Calculated properties

* Y2CuPt (space group Fm-3m, No. 225): OFR2 volume of the conventional unit cell 326.9 Å³, number of atoms in the cell 16
* cubic BaSnO3 (space group Pm-3m, No. 221): vdW-DF3-opt1 volume of the conventional unit cell 71.12 Å³, number of formula units Z 1, volume per atom 14.22 Å³
* Y2Zn2O5 (space group Pca2_1, No. 29): r2SCAN volume of the conventional unit cell 954.0 Å³, number of atoms in the cell 72
* Pb2Sc4TiO12 (space group P-1, No. 2): r2SCAN volume of the conventional unit cell (19 atoms) 224.2 Å³, volume per atom 11.80 Å³
* SrGa2 (space group P6/mmm): PET-OMAD-S (machine-learned potential) volume of the conventional unit cell (3 atoms) 75.07 Å³
* C10H8As3O6V (space group C2, No. 5): HSE06+D3 (remark: doubtful: it relaxed to a cell whose proportions differ from the given one's by over 8%) volume of the conventional unit cell 749.1 Å³, number of formula units Z 2, volume per atom 13.38 Å³
* Bi2Hg3S2Cl8 (space group C2/m, No. 12): PBE+D3 volume of the conventional unit cell 803.7 Å³, number of formula units Z 2
* AgPd3S4 (space group Pm-3n, No. 223): r2SCAN+rVV10 volume of the conventional unit cell 284.0 Å³, number of atoms in the cell 16
* CaHfIrO6 (space group P-31c, No. 163): r2SCAN volume of the conventional unit cell 240.1 Å³, number of atoms in the cell 18
* ZnAl2SnN4 (space group Pm): LDA volume of the conventional unit cell 92.53 Å³, number of atoms in the cell 8
* WZnAl2 (space group I-4m2, No. 119): PBEsol volume of the conventional unit cell 115.4 Å³, number of formula units Z 2, volume per atom 14.42 Å³
* Zr3N (space group P6_322, No. 182): r2SCAN volume of the conventional unit cell (Z = 2) 146.5 Å³